First-principles data

compound  space group  system  method  remark  result
triclinic I4 O12 Sn1  P-1  V_O defect, 2i site at (0.27, 0.14, 0.55)  HSE06  further charges may be stable  transition level ε(0/2+) measured from the VBM 1.79 eV; transition level ε(0/2+) measured down from the CBM 2.42 eV
orthorhombic Nb4 Sn1 Ti1  Cmmm  119Sn Mössbauer spectrum  r2SCAN  -  Sn isomer shift δ (vs. CaSnO3 or SnO2) 1.52 mm/s; QS(Sn) -0.33 mm/s; electric field gradient V_zz at Sn 3.52 ×10²¹ V/m²; η of the EFG at Sn 0.94
monoclinic Fe2 O5 Te1  P2_1/c  -  PBEsol+DMFT at 600 K, paramagnetic  -  max. local √⟨m_z²⟩ (DMFT) 4.74 μ_B; largest screened local moment along one axis from paramagnetic DMFT 4.71 μ_B; paramagnetic DFT+DMFT gap 3.3 eV
Cu2MgSiSe4  Pmn21  -  r2SCAN  -  average volume of copper atoms by Bader partitioning 15.4 Å3; average volume of magnesium atoms by Bader partitioning 7.0 Å3; average volume of silicon atoms by Bader partitioning 9.1 Å3; average volume of selenium atoms by Bader partitioning 32.2 Å3